Calculated properties

Calculations on Al5AsSb4 [No. 160] with HSEsol yield a unit cell volume (hexagonal axes) of 824.3 Å³ and a number of atoms in the cell of 30.
Calculations on CsRbAgAuSSe [P1] with PET-MAD-S 1.6 (machine-learned potential) yield a volume of the conventional unit cell of 222.4 Å³ and a number of formula units Z of 1.
With GGA-PBEsol, we obtain for BaSrAu3Ge4As [Pmm2] a volume of the unit cell (10 atoms) of 218.1 Å³.
With EAM (force field), we obtain for MoW2 [No. 164] a conventional cell volume of 47.65 Å³ and a number of formula units Z of 1.
Calculations on Rb2MgHgF6 [Fm-3m] with GGA-PBEsol yield a conventional cell volume of 629.6 Å³ and a number of atoms in the cell of 40.
With GGA-PBE, we obtain for CdZn4S3Se2 [No. 8] a conventional cell volume of 451.0 Å³, a number of atoms in the cell of 20 and a volume per atom of 22.55 Å³.
Calculations on Pb2MgSSe2 [Imm2] with vdW-DF yield a conventional cell volume (12 atoms) of 331.9 Å³ and a volume per atom of 27.66 Å³.
Calculations on Sn2PdMgSr [No. 22] with HISS yield a volume of the conventional unit cell (20 atoms) of 498.6 Å³.
With PET-OMat-S (machine-learned potential), we obtain for Ba2Mn2Sb2O [P63/mmc] a volume of the conventional unit cell (14 atoms) of 407.8 Å³.
Calculations on ScTiSi [P4/nmm] with GGA-PBEsol yield a unit cell volume (6 atoms) of 105.6 Å³.
With r2SCAN+U+rVV10, we obtain for TiWO10P2 [No. 85] a unit cell volume (28 atoms) of 313.6 Å³.
Calculations on Y3BiO4Se2 [Amm2] with GGA-PBEsol yield a unit cell volume of 347.3 Å³ and a number of atoms in the cell of 20.